Computed values

With r2SCAN+rVV10, we obtain for LiAg3Si2O6 (space group Pca21) a unit cell volume of 588.5 Å³ and a number of formula units Z of 4.
With HSEsol, we obtain for W5Rh (space group P4/mmm) a cell volume V (6 atoms) of 91.63 Å³.
With MACE-MPA-0 (machine-learned potential), we obtain for ZnSiO3 (space group R-3c) a unit-cell volume (hexagonal axes, 30 atoms) of 336.6 Å³.
With HSE06, we obtain for Ba2Ga4TeSe7 (space group Pm) a unit-cell volume of 425.2 Å³, a number of formula units Z of 1 and a volume per atom of 30.37 Å³.
Calculations on TlFeBr5 (space group P-1) with r2SCAN+U+rVV10 yield a unit cell volume of 484.1 Å³ and a number of atoms in the cell of 14.
Calculations on Nb3Pd2Al3 (space group P-62m) with PET-OMAD-S (machine-learned potential) yield a cell volume of 132.5 Å³, a number of formula units Z of 1 and a volume per atom of 16.57 Å³.
With HSE06+D3, we obtain for spinel ZnAl2Se4 a volume of the unit cell of 1141 Å³, a number of atoms in the cell of 56 and a volume per atom of 20.37 Å³.
With PBE, we obtain for β-Co (remark: doubtful) a conventional cell volume (4 atoms) of 41.44 Å³.
Calculations on Mn2In3 (space group P4/m) with HSE06 (remark: not the ground state) yield a conventional cell volume of 213.9 Å³, a number of atoms in the cell of 10 and a volume per atom of 21.39 Å³.
Calculations on SrNb3C6 (space group R3m) with PBE yield a unit cell volume (hexagonal axes, 30 atoms) of 383.3 Å³.
Calculations on chalcopyrite CuInS2 (space group I-42d) with PBEsol yield a cell volume (16 atoms) of 332.5 Å³.
Calculations on Zr2VN3 (space group P-3m1) with PET-OMat-S (machine-learned potential) yield a conventional cell volume of 66.42 Å³ and a number of atoms in the cell of 6.
With HSE06, we obtain for Y2AgAu3In2 (space group P-4m2) a cell volume V of 168.5 Å³, a number of formula units Z of 1 and a volume per atom of 21.06 Å³.
Calculations on Cu3CdZn2O6 (space group P3m1) with SevenNet-l3i5 (machine-learned potential) yield a unit cell volume (Z = 1) of 153.3 Å³.
Calculations on InCl (space group Fm-3m) with HISS yield a unit cell volume (8 atoms) of 264.4 Å³.
With LDA, we obtain for NaCaAs (space group F-43m) a volume of the conventional unit cell of 311.3 Å³, a number of formula units Z of 4 and a volume per atom of 25.94 Å³.
Calculations on P4Te3 (space group R-3m) with r2SCAN+D3(BJ) yield a volume of the conventional unit cell (hexagonal axes, 42 atoms) of 935.2 Å³.
Calculations on zinc-blende HgSe with PET-OMAD-S (machine-learned potential) yield a cell volume V of 230.7 Å³ and a number of atoms in the cell of 8.
Calculations on Ag6InSn (space group P4/mmm) with PBE yield a conventional cell volume of 153.6 Å³ and a number of atoms in the cell of 8.
With MACE-MPA-0 (machine-learned potential), we obtain for Zn2SSe (space group P-4m2) a cell volume of 175.5 Å³, a number of formula units Z of 2 and a volume per atom of 21.93 Å³.
Calculations on tetragonal LiYO2 (space group I41/amd) with PBEsol yield a conventional cell volume of 200.6 Å³ and a number of formula units Z of 4.
Calculations on B2 IrAl (space group Pm-3m) with r2SCAN-L yield a conventional cell volume of 27.14 Å³ and a number of atoms in the cell of 2.
Calculations on RbHI2 (space group C2/c) with LDA yield a cell volume of 592.9 Å³, a number of formula units Z of 4 and a volume per atom of 37.06 Å³.
Calculations on Sn2Si3 (space group R-3m) with PBE yield a conventional cell volume (hexagonal axes) of 787.8 Å³ and a number of formula units Z of 6.